Computed values

## Ta2In [I4/mmm], on the lattice of V2In
HSE06 hybrid DFT results
lowest zone-center optical phonon frequency (negative if imaginary): 191.3 cm-1

## monoclinic LaSbO4 [C2/c, no. 15]
GGA-PBEsol results
lowest zone-center optical phonon frequency (negative if imaginary): 73.67 cm-1
average electronic part of the relative permittivity: 4.522
orientationally averaged refractive index in the long-wavelength limit: 2.127

## tetragonal Cu8Ru [I4/mmm, no. 139]
PET-OMat-S (machine-learned potential) results
lowest zone-center optical phonon frequency (negative if imaginary): 132.2 cm-1

## tetragonal GaIr3V2 [P4/mmm, no. 123]
GGA-PBEsol results
lowest zone-center optical phonon frequency (negative if imaginary): 68.05 cm-1

## spinel Mg2GeO4, under biaxial strain of +2% in the (001) plane, other dimensions fixed
r2SCAN meta-GGA results
lowest zone-center optical phonon frequency (negative if imaginary): 192.3 cm-1
average electronic part of the relative permittivity: 3.204
orientationally averaged refractive index in the long-wavelength limit: 1.790
birefringence Δn (ne − no): -0.010
measured: unstrained Mg2GeO4 (spinel, Fd-3m): refractive index 1.768 (at 589 nm)

## NiZnSi [Imma]
PET-OMat-S (machine-learned potential) results
lowest zone-center optical phonon frequency (negative if imaginary): -189.9 cm-1

## tetragonal Zn2Hg2CdSe5 [I-4m2, no. 119], -1% isotropic strain within the (001) plane
GGA-PBEsol results
lowest zone-center optical phonon frequency (negative if imaginary): 21.46 cm-1

## trigonal Al3InN2P2 [P3m1, no. 156]
GGA-PBEsol results
lowest zone-center optical phonon frequency (negative if imaginary): 70.73 cm-1